First-principles data

Pd5Ni in P4/mmm by hybrid DFT (HSE06) (remark: doubtful: the run may have ended in a false, metastable or unconverged electronic or spin state; without LO-TO splitting) => maximum zone-center phonon frequency (no LO-TO splitting) 232 cm-1